ZrMoCr2C2 (No. 99) by r2SCAN → unit cell volume 70.80 Å³, number of formula units Z 1
SrZrGe2O7 (No. 5) by r2SCAN → cell volume 306.7 Å³, number of formula units Z 2, volume per atom 13.94 Å³
TiZrS2Se2 (P-3m1) by r²SCAN+D3(BJ) → unit cell volume 267.5 Å³, number of formula units Z 2, volume per atom 22.29 Å³
VNi (No. 65) by HSE06 (remark: doubtful: it relaxed to a cell whose proportions differ from the given one's by over 8%) → unit cell volume 93.38 Å³, number of atoms in the cell 8